First-principles data

Rb$_2$CrBr$_4$ in Cmce by r2SCAN+rVV10 → unit cell volume 926.5 Å³, number of formula units Z 4
Na2MgZrSe4 in P2/m by MACE-MPA-0 (machine-learned potential) → unit cell volume 189.1 Å³, number of atoms in the cell 8, volume per atom 23.64 Å³
In2Al2NSb3 in Pmm2 by DFT (r2SCAN) → unit cell volume (Z = 1) 207.1 Å³
TlMn$_2$O$_4$ in C2/c by r2SCAN+U → unit cell volume 356.2 Å³, number of formula units Z 4
PtPd$_3$Co$_4$ in I4/mmm by DFT-PBEsol → unit cell volume 203.6 Å³, number of atoms in the cell 16, volume per atom 12.73 Å³
MgZnO$_2$ in P3m1 by r2SCAN+D3(BJ)-ATM → unit cell volume (4 atoms) 46.88 Å³, volume per atom 11.72 Å³
CdZnSnSe4 in I-4 by r2SCAN+D3(BJ) → unit cell volume (Z = 2) 375.2 Å³, volume per atom 26.80 Å³
AuSn2Sb2 in C222 by DFT-PBEsol → unit cell volume (Z = 4) 508.4 Å³, volume per atom 25.42 Å³
NdTh2Pd2Si4 in C2/m by DFT (r2SCAN) → unit cell volume 379.6 Å³, number of formula units Z 2
AsPO$_4$ in Cmcm by r2SCAN+rVV10 → unit cell volume (Z = 4) 306.2 Å³
K2HgGeSe4 in I-42m by MACE-MPA-0+D3(BJ) (machine-learned potential) → unit cell volume (Z = 2) 437.4 Å³
Fr$_2$NiH$_4$ in I4/mmm by PET-MAD-S 1.6 (machine-learned potential) → unit cell volume 355.1 Å³, number of formula units Z 2
MgAg$_2$TiSe$_4$ in I-4 by hybrid DFT (HSE06) → unit cell volume (Z = 2) 421.1 Å³, volume per atom 26.32 Å³
SnPb$_4$Ge$_5$ in Imm2 by PET-OMat-S (machine-learned potential) → unit cell volume 654.2 Å³, number of formula units Z 2, volume per atom 32.71 Å³
C10H12Cl2AgN4O2 in P-1 by rVV10 → unit cell volume 323.1 Å³, number of atoms in the cell 31
ZrSc$_2$Pt$_3$Zn$_3$ in Amm2 by DFT (r2SCAN) → unit cell volume 311.1 Å³, number of formula units Z 2